Simulation summary

Compound, Symmetry, Method, Result
NaHgScCl6, "P-31c, no. 163", r2SCAN+rVV10, conventional cell volume 451.1 Å³; number of atoms in the cell 18
LaNiRuSn2, "P4/nmm, no. 129", PET-OMat-S (machine-learned potential), conventional cell volume 213.4 Å³; number of atoms in the cell 10
Ba3Mg2Bi3, "P-4m2, no. 115", PET-OMat-S (machine-learned potential), conventional cell volume 320.5 Å³; number of atoms in the cell 8
Sc2(TeO3)3, "P63/m, no. 176", r2SCAN, conventional cell volume (28 atoms) 472.9 Å³